Computed values

[PBEsol0] ruthenium silver fluoride RuAgF6 (space group R-3) (remark: other calculations of this phase find no net moment): total spin moment = 3.00 μB/formula unit